First-principles data

NbTa4TiC6 (space group Cm, monoclinic) / DFT-PBE / cell volume V (24 atoms): 265.4 Å³ / volume per atom: 11.06 Å³
Bi2Te2Se (space group Immm, orthorhombic) / r2SCAN+SOC / unit cell volume: 345.3 Å³ / number of formula units Z: 2
A7 Sb / WC / volume of the unit cell (hexagonal axes, 6 atoms): 182.5 Å³
WP (space group I41md, tetragonal) / SevenNet-0 (machine-learned potential) / cell volume V: 117.1 Å³ / number of atoms in the cell: 8 / volume per atom: 14.64 Å³